DFT results

Within DFT-r2SCAN, tetragonal CsAgF<sub>4</sub> [I-4m2, #119] is found to have a total magnetic moment per atom of 0.00 Bohr magnetons per atom.
cubic LiTiPtGa [F-43m, #216] was studied in DFT-r2SCAN, where its total magnetic moment per atom equals 0.00 Bohr magnetons per atom.
Within DFT-PBEsol, ScTiRhPd [F-43m] is found to have a total magnetic moment per atom of 0.00 Bohr magnetons per atom.
Within r2SCAN+rVV10, orthorhombic Na<sub>4</sub>Ti<sub>11</sub>O<sub>24</sub> [Amm2, #38] is found to have a total magnetic moment per atom of 0.00 Bohr magnetons per atom.
CoO(OH) [P212121] was studied in DFT-r2SCAN, where its total magnetic moment per atom equals 0.00 Bohr magnetons per atom.
Within DFT-r2SCAN, tetragonal Rb<sub>2</sub>AuI [P4/mmm, #123] is found to have a total magnetic moment per atom of 0.00 Bohr magnetons per atom.
CdI2-type VCl<sub>2</sub> [P-3m1, #164] was studied in r2SCAN+U+rVV10, where its total magnetic moment per atom equals 0.00 Bohr magnetons per atom.
Within r2SCAN+rVV10, orthorhombic Cs<sub>3</sub>GeI<sub>3</sub>Br<sub>2</sub> [Amm2, #38] is found to have a total magnetic moment per atom of 0.00 Bohr magnetons per atom.
K2TiBr6 [Fm-3m] was studied in DFT-PBE, where its total magnetic moment per atom equals 0.00 Bohr magnetons per atom.
orthorhombic ScCoB<sub>2</sub> [Pnma, #62] was studied in DFT-PBE, where its total magnetic moment per atom equals 0.00 Bohr magnetons per atom.
Within r2SCAN+rVV10, Ge2TeSe [R3m] is found to have a total magnetic moment per atom of 0.00 Bohr magnetons per atom.
double perovskite Ba<sub>2</sub>GdSbO<sub>6</sub> was studied in DFT-PBE, where its total magnetic moment per atom equals 0.00 Bohr magnetons per atom.